Simulation summary

formula	space group	method	largest lasting moment of a d shell in the paramagnet [μB]	largest instantaneous moment of a d shell [μB]
MnCuGa	P6₃/mmc	PBEsol+DMFT	3.283	3.487
Co₂MnNiB₂	Fmm2	PBEsol+DMFT	2.621	3.025